Formula, Space group, Theory, Result
RhBO3, R-3c, "r2SCAN, quasi-harmonic to first order, at constant pressure, with the electrons' part, if any", Cp(300 K) from r2SCAN 74.5 J/(mol K)
hexagonal La₃MgAlS₇, "P6₃, no. 173", r2SCAN, 50 K vibrational entropy 34 J/(mol K); 100 K vibrational entropy 112 J/(mol K); 200 K vibrational entropy 253 J/(mol K); 298 K vibrational entropy 358 J/(mol K); 600 K vibrational entropy 556 J/(mol K); 1000 K vibrational entropy 706 J/(mol K)
tetragonal CeNiP₂, "I-4m2, no. 119", r2SCAN, E_hull 0.0 meV atom⁻¹; cohesive energy of the solid 5.02 eV atom⁻¹; DOS(EF) 0.51 per eV per atom; bare electronic specific heat coefficient γ 4.76 mJ/(mol K²); ρ 6.33 g/cm³
orthorhombic W₃BC, "Cmcm, no. 63", r2SCAN, E_hull 83 meV atom⁻¹; cohesive energy of the solid 7.69 eV atom⁻¹; DOS(EF) 0.37 per eV per atom; bare electronic specific heat coefficient γ 4.40 mJ/(mol K²); ρ 16.39 g/cm³; formation enthalpy with spin-orbit coupling -0.123 eV atom⁻¹
triclinic Rh₄MnNiSe₁₂, "P-1, no. 2", PBEsol+DMFT, γ 44.53 mJ/(mol K²)
YWN3, Cmcm, r2SCAN, 50 K vibrational entropy 6.5 J/(mol K); 100 K vibrational entropy 25.0 J/(mol K); 200 K vibrational entropy 63.5 J/(mol K); 298 K vibrational entropy 96.5 J/(mol K); 600 K vibrational entropy 169.0 J/(mol K); 1000 K vibrational entropy 228.5 J/(mol K)
tetragonal SrCu₆Sb₂, "P4/mmm, no. 123", r2SCAN, E_hull 75 meV atom⁻¹; cohesive energy of the solid 3.57 eV atom⁻¹; DOS(EF) 0.32 per eV per atom; bare electronic specific heat coefficient γ 6.84 mJ/(mol K²); ρ 7.23 g/cm³; formation enthalpy with spin-orbit coupling -0.204 eV atom⁻¹
tetragonal CaNi₂Sb₂, "P4/nmm, no. 129", PBEsol+DMFT, γ 8.485 mJ/(mol K²)
In7SnBi5, Cm, r2SCAN+rVV10, E_hull 91 meV atom⁻¹; cohesive energy of the solid 2.61 eV atom⁻¹; DOS(EF) 0.44 per eV per atom; bare electronic specific heat coefficient γ 13.5 mJ/(mol K²); ρ 8.48 g/cm³; formation enthalpy with spin-orbit coupling 0.058 eV atom⁻¹
orthorhombic BaCaMgSbP, "Cmc2₁, no. 36", r2SCAN+rVV10, 50 K vibrational entropy 22.5 J/(mol K); 100 K vibrational entropy 65.0 J/(mol K); 200 K vibrational entropy 133.0 J/(mol K); 298 K vibrational entropy 178.5 J/(mol K); 600 K vibrational entropy 263.0 J/(mol K); 1000 K vibrational entropy 326.0 J/(mol K)
orthorhombic BaYAuSi₃, "Fmmm, no. 69", r2SCAN, E_hull 91 meV atom⁻¹; cohesive energy of the solid 4.59 eV atom⁻¹; DOS(EF) 0.48 per eV per atom; bare electronic specific heat coefficient γ 6.78 mJ/(mol K²); ρ 6.13 g/cm³; formation enthalpy with spin-orbit coupling -0.673 eV atom⁻¹
orthorhombic TiMnCo, "Imma, no. 74", r2SCAN, cohesive energy of the solid 4.47 eV atom⁻¹; DOS(EF) 0.54 per eV per atom; bare electronic specific heat coefficient γ 3.84 mJ/(mol K²); ρ 6.62 g/cm³